Formula	Symmetry	Method	Result
NdRe<sub>4</sub>Si<sub>2</sub>	Pnnm	DFT-r2SCAN	PDOS(E<sub>F</sub>) of neodymium 5d orbitals per eV per atom of Nd 0.22; PDOS(E<sub>F</sub>) of rhenium 5d orbitals per eV per atom of Re 0.52; PDOS(E<sub>F</sub>) of silicon 3p orbitals per eV per atom of Si 0.10
Ca<sub>2</sub>Rh<sub>2</sub>As	Fdd2	DFT-r2SCAN	PDOS(E<sub>F</sub>) of calcium 3d orbitals per eV per atom of Ca 0.14; PDOS(E<sub>F</sub>) of rhodium 4d orbitals per eV per atom of Rh 0.35; PDOS(E<sub>F</sub>) of arsenic 4s orbitals per eV per atom of As 0.017; PDOS(E<sub>F</sub>) of arsenic 4p orbitals per eV per atom of As 0.29
HfTiMnFe	F-43m	DFT-r2SCAN	PDOS(E<sub>F</sub>) of hafnium 5d orbitals per eV per atom of Hf 0.70; PDOS(E<sub>F</sub>) of titanium 3d orbitals per eV per atom of Ti 0.83; PDOS(E<sub>F</sub>) of manganese 3d orbitals per eV per atom of Mn 1.00; PDOS(E<sub>F</sub>) of iron 3d orbitals per eV per atom of Fe 0.56
CaLaMgGa	F-43m	DFT-r2SCAN	PDOS(E<sub>F</sub>) of calcium 3d orbitals per eV per atom of Ca 0.39; PDOS(E<sub>F</sub>) of lanthanum 5d orbitals per eV per atom of La 0.75; PDOS(E<sub>F</sub>) of lanthanum 4f orbitals per eV per atom of La 0.091; PDOS(E<sub>F</sub>) of gallium 4s orbitals per eV per atom of Ga 0.034; PDOS(E<sub>F</sub>) of gallium 4p orbitals per eV per atom of Ga 0.13
Pd<sub>5</sub>SbAs	P4/mmm	DFT-r2SCAN	PDOS(E<sub>F</sub>) of palladium 4d orbitals per eV per atom of Pd 0.51; PDOS(E<sub>F</sub>) of antimony 5s orbitals per eV per atom of Sb 0.11; PDOS(E<sub>F</sub>) of antimony 5p orbitals per eV per atom of Sb 0.81; PDOS(E<sub>F</sub>) of arsenic 4s orbitals per eV per atom of As 0.10; PDOS(E<sub>F</sub>) of arsenic 4p orbitals per eV per atom of As 0.60
DyHg<sub>3</sub>	P6<sub>3</sub>/mmc	DFT-r2SCAN	PDOS(E<sub>F</sub>) of dysprosium 5d orbitals per eV per atom of Dy 1.03; PDOS(E<sub>F</sub>) of mercury 5d orbitals per eV per atom of Hg 0.020
Ba2Rh4Sn3Sb	P-4m2	DFT-r2SCAN	PDOS(E<sub>F</sub>) of barium 5d orbitals per eV per atom of Ba 0.47; PDOS(E<sub>F</sub>) of rhodium 4d orbitals per eV per atom of Rh 0.70; PDOS(E<sub>F</sub>) of tin 5s orbitals per eV per atom of Sn 0.056; PDOS(E<sub>F</sub>) of tin 5p orbitals per eV per atom of Sn 0.44; PDOS(E<sub>F</sub>) of antimony 5s orbitals per eV per atom of Sb 0.024; PDOS(E<sub>F</sub>) of antimony 5p orbitals per eV per atom of Sb 0.55
B2 yttrium monoantimonide	-	r²SCAN+rVV10	PDOS(E<sub>F</sub>) of yttrium 4d orbitals per eV per atom of Y 0.61; PDOS(E<sub>F</sub>) of antimony 5s orbitals per eV per atom of Sb 0.013; PDOS(E<sub>F</sub>) of antimony 5p orbitals per eV per atom of Sb 0.34
V<sub>6</sub>PdAs	Pm-3	DFT-r2SCAN	PDOS(E<sub>F</sub>) of vanadium 3d orbitals per eV per atom of V 1.03; PDOS(E<sub>F</sub>) of palladium 4d orbitals per eV per atom of Pd 0.25; PDOS(E<sub>F</sub>) of arsenic 4s orbitals per eV per atom of As 0.023; PDOS(E<sub>F</sub>) of arsenic 4p orbitals per eV per atom of As 0.13
Sc<sub>8</sub>Ga<sub>2</sub>Al	Immm	DFT-r2SCAN	PDOS(E<sub>F</sub>) of scandium 3d orbitals per eV per atom of Sc 0.67; PDOS(E<sub>F</sub>) of gallium 4s orbitals per eV per atom of Ga 0.012; PDOS(E<sub>F</sub>) of gallium 4p orbitals per eV per atom of Ga 0.15; PDOS(E<sub>F</sub>) of aluminum 3p orbitals per eV per atom of Al 0.17
YPt<sub>2</sub>Ga<sub>3</sub>	C2/m	DFT-r2SCAN	PDOS(E<sub>F</sub>) of yttrium 4d orbitals per eV per atom of Y 0.64; PDOS(E<sub>F</sub>) of platinum 5d orbitals per eV per atom of Pt 0.26; PDOS(E<sub>F</sub>) of gallium 4s orbitals per eV per atom of Ga 0.045; PDOS(E<sub>F</sub>) of gallium 4p orbitals per eV per atom of Ga 0.33
MgRh<sub>14</sub>Cu	P4/mmm	DFT-r2SCAN	PDOS(E<sub>F</sub>) of rhodium 4d orbitals per eV per atom of Rh 1.37; PDOS(E<sub>F</sub>) of copper 3d orbitals per eV per atom of Cu 0.79
Ti3BiN	Cmcm	DFT-r2SCAN	PDOS(E<sub>F</sub>) of titanium 3d orbitals per eV per atom of Ti 1.06; PDOS(E<sub>F</sub>) of bismuth 6s orbitals per eV per atom of Bi 0.022; PDOS(E<sub>F</sub>) of bismuth 6p orbitals per eV per atom of Bi 0.20; PDOS(E<sub>F</sub>) of nitrogen 2p orbitals per eV per atom of N 0.042
Lu<sub>2</sub>OsPd	P4/mmm	DFT-r2SCAN	PDOS(E<sub>F</sub>) of lutetium 5d orbitals per eV per atom of Lu 0.21; PDOS(E<sub>F</sub>) of lutetium 4f orbitals per eV per atom of Lu 0.002; PDOS(E<sub>F</sub>) of osmium 5d orbitals per eV per atom of Os 0.22; PDOS(E<sub>F</sub>) of palladium 4d orbitals per eV per atom of Pd 0.11
TiTaCAs	P63mc	DFT-r2SCAN	PDOS(E<sub>F</sub>) of titanium 3d orbitals per eV per atom of Ti 0.38; PDOS(E<sub>F</sub>) of tantalum 5d orbitals per eV per atom of Ta 0.31; PDOS(E<sub>F</sub>) of carbon 2p orbitals per eV per atom of C 0.032; PDOS(E<sub>F</sub>) of arsenic 4s orbitals per eV per atom of As 0.008; PDOS(E<sub>F</sub>) of arsenic 4p orbitals per eV per atom of As 0.050
ScCo<sub>2</sub>B<sub>6</sub>	Immm	DFT-r2SCAN	PDOS(E<sub>F</sub>) of scandium 3d orbitals per eV per atom of Sc 0.34; PDOS(E<sub>F</sub>) of cobalt 3d orbitals per eV per atom of Co 0.76; PDOS(E<sub>F</sub>) of boron 2p orbitals per eV per atom of B 0.13